When AuAl (space group #63) is calculated with DFT-r2SCAN, the conventional cell volume (Z = 4) is 134.6 Å³ and the volume per atom is 16.83 Å³.
We ran DFT-r2SCAN on PtCuAl (space group P3m1) and found that its conventional cell volume is 41.98 Å³ and its number of atoms in the cell is 3.
When Al7Sb (space group P-6m2) is calculated with MACE-MPA-0 (machine-learned potential), the unit cell volume (Z = 1) is 145.8 Å³.
We ran DFT-r2SCAN on Pr<sub>2</sub>PdO<sub>4</sub> (space group #64) and found that its cell volume (28 atoms) is 413.6 Å³.
We ran DFT-PBE on Sc<sub>2</sub>InY<sub>3</sub>Al<sub>6</sub>N<sub>12</sub> (space group #157) and found that its cell volume V (Z = 1) is 325.7 Å³.
When LiAc2TaO6 (space group R-3) is calculated with DFT-r2SCAN, the cell volume (hexagonal axes, 30 atoms) is 398.7 Å³.
When Ga<sub>2</sub>Si<sub>2</sub>O<sub>7</sub> (space group #12) is calculated with DFT-PBEsol, the unit cell volume is 229.1 Å³ and the number of atoms in the cell is 22.
We ran DFT-r2SCAN on LuIr<sub>2</sub>BeB (space group #107) and found that its unit cell volume (10 atoms) is 138.2 Å³.
We ran DFT-r2SCAN on TaCoNi<sub>2</sub> (space group #38) and found that its volume of the conventional unit cell (16 atoms) is 189.9 Å³.
When Hf<sub>3</sub>TaMn<sub>3</sub>Fe<sub>5</sub> (space group #156) is calculated with DFT-r2SCAN, the unit cell volume (Z = 1) is 172.9 Å³ and the volume per atom is 14.41 Å³.
When CoFe (space group #65) is calculated with EAM (force field), the unit cell volume is 45.41 Å³, the number of formula units Z is 2 and the volume per atom is 11.35 Å³.
When Ba<sub>2</sub>TiSnO<sub>6</sub> (space group #225) is calculated with DFT-PBEsol, the unit cell volume is 532.1 Å³ and the number of formula units Z is 4.